DFT results

* NaMo2O4 (C2/m): r2SCAN+rVV10 crystal density 5.70 g cm⁻³, ΔE vs. competing phases -15 meV atom⁻¹, energy of cohesion 5.58 eV/atom
* Tl2PtI2Cl4 (I4/mmm): r2SCAN+rVV10 ΔE vs. competing phases 21 meV atom⁻¹